alpha-alane (AlH3) by G₀W₀@r2SCAN → computed smallest direct gap from G0W0 with spin-orbit coupling 5.00 eV, computed direct QP gap minus fundamental QP gap (G_0W_0, SOC included) 0.13 eV